{"formula": "RhBi2", "sg": "Pa-3", "case": "(100) surface plane, slab: large", "xc": "BEEF-vdW, on RPBE's structures", "OH adsorption energy (BEEF-vdW) [eV]": 0.46, "OOH adsorption energy (BEEF-vdW) [eV]": 3.49, "BEEF-vdW adsorption energy of OH relative to that of OOH [eV]": -3.03}